With BEEF-vdW, we obtain for La3AlC (space group Pm-3m) (compare: mixture) a formation energy in BEEF-vdW of -0.194 eV per atom, a spread of the formation energy over BEEF-vdW's ensemble of 0.133 eV per atom, a spread of the energy above the mixture of its competing phases of 30 meV per atom and a share of the ensemble in which it lies below the mixture of its competing phases of 8 %.